DFT results

Q: What does r2SCAN give for the (114) surface plane of BaFe2Ge2 (space group I4/mmm, No. 139)?
A: The E_surf is 1.1 J/m2.

Q: What does r²SCAN-L give for ordered Ge0.75Sn0.25Se0.25Te0.75 (space group R3m, No. 160)?
A: The average electron effective mass is 0.24 m₀.

Task: estimate the r2SCAN result for Ba2Cu2SO3 (space group Fmmm).
Answer: calculated density 5.692 g/cm^3, average nearest-neighbour interatomic distance 2.239 Å, a-axis length 7.994 Å, lattice parameter b 8.206 Å, c 8.570 Å and mean O–neighbor distance (2 nearest neighbors) 2.063 Å

Task: estimate the r2SCAN result for RbHg3F9 (space group P6/mmm, No. 191).
Answer: width of the hyperbolic region 0.56 eV and mean ε2 over 800–2500 nm (interband only, no Drude term) 2.3

Task: estimate the r2SCAN result for h-ZrRuAs.
Answer: formation energy -0.9 eV atom⁻¹

Task: estimate the r²SCAN+rVV10 result for RbRu(NH3)6(ClO4)2Cl2 (space group R-3, No. 148).
Answer: density of states effective mass for electrons 20 m₀, effective conduction band density of states (300 K) 2.3e+21 per cm³, gap to the next-higher conduction band in the same spin channel 3.16 eV, energy offset to the CBM of the other spin channel 2.89 eV, density of states effective mass of holes 20 m₀ and NV (300 K) 2.3e+21 per cm³

Task: estimate the r2SCAN result for CuCoOS (space group P21/m).
Answer: plasma energy ħω_p 1.30 eV, square root of the mean-square Fermi velocity 1.71 ×10⁵ m/s, product of electrical resistivity ρ and carrier mean free path λ 53.5 ×10⁻¹⁶ Ω m², minimum unscreened plasma frequency 0.72 eV, ħω_p (max) 1.73 eV and product of bulk resistivity and mean free path (ρ0λ) along the optimal axis 36.1 ×10⁻¹⁶ Ω m²

Task: estimate the HSE06+D3 result for ordered Hf0.5Ti0.5S2 (space group P-3m1, No. 164) (4 + 4 superlattice).
Answer: V/N 21 A^3/atom

Task: estimate the r2SCAN result for Zr4RhZn3 (space group P4/mmm, No. 123).
Answer: imaginary dielectric function ε2 (interband only) at 3 eV 12 and imaginary dielectric function ε2 (interband only) at 5 eV 8.1

Task: estimate the optPBE-vdW result for YAu2Si2 (space group I4/mmm, No. 139).
Answer: formation energy -0.5 eV atom⁻¹

Task: estimate the r2SCAN result for Y2IrO5 (space group P-1, No. 2).
Answer: calculated density 7.33 g/cm^3, decomposition energy (negative if stable) 81 meV per atom and cohesive energy (E_coh) 6.41 eV atom⁻¹

Q: What does PBEsol give for Mg2ZnCu3 (space group R-3m, No. 166)?
A: The DOS near EF (about ±0.2 eV) is 0.388 states/eV per atom, the direction-averaged Drude plasma frequency is 7.512 eV, the intraband plasma energy for polarisation parallel to the basal plane is 7.235 eV, the Drude plasma frequency for light polarized along c is 8.038 eV, the orientation-averaged ρλ product is 8.404 10⁻¹⁶ Ω m² and the bulk resistivity × MFP, basal plane is 8.907 10⁻¹⁶ Ω m².